Computed values

Calculations on La2YMg6 (space group P6/mmm) with r²SCAN yield a Vzz(La) of 19.9 ×10²¹ V/m², an EFG asymmetry (La) of 0.00, a La quadrupolar coupling constant CQ (absolute value) of 99.0 MHz, a frequency of the uppermost La NQR line of 21.2 MHz, a Vzz(Y) of -1.39 ×10²¹ V/m² and an EFG asymmetry (Y) of 0.00.

Calculations on PbCu3TeO7 (space group No. 62) with r2SCAN+U yield a Vzz(Pb) of -13.9 ×10²¹ V/m², an EFG asymmetry (Pb) of 0.57, a Vzz(Te) of -3.40 ×10²¹ V/m² and an EFG asymmetry (Te) of 0.98.

With r²SCAN, we obtain for Mg2CoIn intermetallic (space group No. 63) a Vzz(Mg) of -0.59 ×10²¹ V/m², an EFG asymmetry (Mg) of 0.58, a Mg quadrupolar coupling constant CQ (absolute value) of 2.85 MHz, a frequency of the uppermost Mg NQR line of 0.808 MHz, a Vzz(Co) of -2.81 ×10²¹ V/m² and an EFG asymmetry (Co) of 0.47.

With r2SCAN+rVV10, we obtain for Ta3SiTe6 (space group Pnma) a Vzz(Si) of -7.19 ×10²¹ V/m² and an EFG asymmetry (Si) of 0.59.

Calculations on RbCeCdTe3 (rubidium cerium cadmium telluride) (space group No. 63) with r2SCAN+rVV10 yield a Vzz(Rb) of 0.54 ×10²¹ V/m², an EFG asymmetry (Rb) of 0.04, a Rb quadrupolar coupling constant CQ (absolute value) of 1.73 MHz, a frequency of the uppermost Rb NQR line of 0.865 MHz, a Vzz(Cd) of -5.51 ×10²¹ V/m² and an EFG asymmetry (Cd) of 0.29.

Calculations on Sc4SnGeC2 (space group P-6m2) with r²SCAN yield a Vzz(Sn) of -37.9 ×10²¹ V/m², an EFG asymmetry (Sn) of 0.00, a Vzz(Ge) of -26.1 ×10²¹ V/m², an EFG asymmetry (Ge) of 0.00, a Ge quadrupolar coupling constant CQ (absolute value) of 124 MHz and a frequency of the uppermost Ge NQR line of 20.6 MHz.

With r²SCAN, we obtain for CaAu10In (space group Pmmm) a Vzz(Ca) of 2.08 ×10²¹ V/m², an EFG asymmetry (Ca) of 0.42, a Ca quadrupolar coupling constant CQ (absolute value) of 2.06 MHz, a frequency of the uppermost Ca NQR line of 0.433 MHz, a Vzz(In) of 14.0 ×10²¹ V/m² and an EFG asymmetry (In) of 0.31.

Calculations on Ca2Pt3Ga4Ge (calcium platinum gallium germanide) (space group No. 115) with r²SCAN yield a Vzz(Ca) of 1.57 ×10²¹ V/m², an EFG asymmetry (Ca) of 0.40, a Ca quadrupolar coupling constant CQ (absolute value) of 1.55 MHz, a frequency of the uppermost Ca NQR line of 0.327 MHz, a Vzz(Ge) of -10.7 ×10²¹ V/m² and an EFG asymmetry (Ge) of 0.00.

Calculations on Y2MgRhO6 (yttrium magnesium rhodium oxide) (space group No. 146) with r²SCAN yield a Vzz(Mg) of 0.43 ×10²¹ V/m², an EFG asymmetry (Mg) of 0.34, a Mg quadrupolar coupling constant CQ (absolute value) of 2.08 MHz, a frequency of the uppermost Mg NQR line of 0.612 MHz, a Vzz(Rh) of -18.3 ×10²¹ V/m² and an EFG asymmetry (Rh) of 0.07.

With r2SCAN+rVV10, we obtain for CaMg5Sb4 (calcium magnesium antimonide) (space group No. 164) a Vzz(Ca) of -0.04 ×10²¹ V/m², an EFG asymmetry (Ca) of 0.00, a Ca quadrupolar coupling constant CQ (absolute value) of 0.039 MHz and a frequency of the uppermost Ca NQR line of 0.008 MHz.

Calculations on Ni8Pt3Ga (space group Cm) with r²SCAN yield a Vzz(Ga) of 4.32 ×10²¹ V/m², an EFG asymmetry (Ga) of 0.53, a Ga quadrupolar coupling constant CQ (absolute value) of 17.9 MHz and a frequency of the uppermost Ga NQR line of 9.35 MHz.

With r²SCAN, we obtain for Rh2Al9 (space group P21/c) a Vzz(Rh) of 1.94 ×10²¹ V/m² and an EFG asymmetry (Rh) of 0.72.

With r²SCAN, we obtain for Sr2Zn15Ga2 (space group R-3m) a Vzz(Sr) of 0.15 ×10²¹ V/m², an EFG asymmetry (Sr) of 0.00, a Sr quadrupolar coupling constant CQ (absolute value) of 1.10 MHz, a frequency of the uppermost Sr NQR line of 0.183 MHz, a Vzz(Ga) of -6.08 ×10²¹ V/m² and an EFG asymmetry (Ga) of 0.00.

With r²SCAN, we obtain for BaAlSn intermetallic (space group No. 194) a Vzz(Al) of 0.48 ×10²¹ V/m², an EFG asymmetry (Al) of 0.00, an Al quadrupolar coupling constant CQ (absolute value) of 1.70 MHz, a frequency of the uppermost Al NQR line of 0.511 MHz, a Vzz(Sn) of -3.70 ×10²¹ V/m² and an EFG asymmetry (Sn) of 0.00.

Calculations on K2UO2Br4 (space group No. 12) with r2SCAN+rVV10 yield a Vzz(K) of 0.46 ×10²¹ V/m², an EFG asymmetry (K) of 0.75, a K quadrupolar coupling constant CQ (absolute value) of 0.664 MHz, a frequency of the uppermost K NQR line of 0.362 MHz, a Vzz(U) of 67.2 ×10²¹ V/m² and an EFG asymmetry (U) of 0.11.

With r2SCAN+rVV10, we obtain for C14H18Cl2N2S2 (space group No. 14) a Vzz(N) of 2.27 ×10²¹ V/m², an EFG asymmetry (N) of 0.44, a N quadrupolar coupling constant CQ (absolute value) of 1.12 MHz, a frequency of the uppermost N NQR line of 0.967 MHz, a Vzz(S) of -26.8 ×10²¹ V/m² and an EFG asymmetry (S) of 0.62.

Calculations on Ca2Pd4Ga3Sn intermetallic (space group No. 115) with r²SCAN yield a Vzz(Ca) of 0.82 ×10²¹ V/m², an EFG asymmetry (Ca) of 0.25, a Ca quadrupolar coupling constant CQ (absolute value) of 0.813 MHz, a frequency of the uppermost Ca NQR line of 0.173 MHz, a Vzz(Sn) of -11.2 ×10²¹ V/m² and an EFG asymmetry (Sn) of 0.00.

With r2SCAN+U, we obtain for MgW4O12 (space group P-42m) a Vzz(Mg) of -1.84 ×10²¹ V/m², an EFG asymmetry (Mg) of 0.00, a Mg quadrupolar coupling constant CQ (absolute value) of 8.85 MHz, a frequency of the uppermost Mg NQR line of 2.66 MHz, a Vzz(W) of 16.1 ×10²¹ V/m² and an EFG asymmetry (W) of 0.08.

Calculations on Nb2Mn3Ir (space group C2/m) with r²SCAN yield a Vzz(Nb) of -2.64 ×10²¹ V/m², an EFG asymmetry (Nb) of 0.41, a Nb quadrupolar coupling constant CQ (absolute value) of 20.4 MHz and a frequency of the uppermost Nb NQR line of 3.35 MHz.

Calculations on In8Sn2Bi intermetallic (space group No. 12) with r²SCAN yield a Vzz(Sn) of -6.64 ×10²¹ V/m², an EFG asymmetry (Sn) of 0.13, a Vzz(Bi) of -29.2 ×10²¹ V/m², an EFG asymmetry (Bi) of 0.64, a Bi quadrupolar coupling constant CQ (absolute value) of 298 MHz and a frequency of the uppermost Bi NQR line of 48.0 MHz.

With r2SCAN+U, we obtain for Fr2NaMoF6 (francium sodium molybdenum fluoride) (space group No. 225) a Vzz(Fr) of 0.00 ×10²¹ V/m², a Vzz(Na) of 0.00 ×10²¹ V/m², a Vzz(Mo) of 0.00 ×10²¹ V/m², a Vzz(F) of 8.01 ×10²¹ V/m² and an EFG asymmetry (F) of 0.00.

Calculations on ScCoAl4 intermetallic (space group No. 51) with r²SCAN yield a Vzz(Sc) of 2.71 ×10²¹ V/m², an EFG asymmetry (Sc) of 0.84, a Sc quadrupolar coupling constant CQ (absolute value) of 14.4 MHz, a frequency of the uppermost Sc NQR line of 2.85 MHz, a Vzz(Co) of -2.54 ×10²¹ V/m² and an EFG asymmetry (Co) of 0.14.

With r²SCAN, we obtain for Sc2Pd3Ga intermetallic (space group No. 164) a Vzz(Ga) of -1.12 ×10²¹ V/m², an EFG asymmetry (Ga) of 0.00, a Ga quadrupolar coupling constant CQ (absolute value) of 4.63 MHz and a frequency of the uppermost Ga NQR line of 2.32 MHz.

With r²SCAN, we obtain for TiPtP (titanium platinum phosphide) (space group No. 189) a Vzz(Ti) of -3.59 ×10²¹ V/m², an EFG asymmetry (Ti) of 0.11, a Ti quadrupolar coupling constant CQ (absolute value) of 21.4 MHz and a frequency of the uppermost Ti NQR line of 4.59 MHz.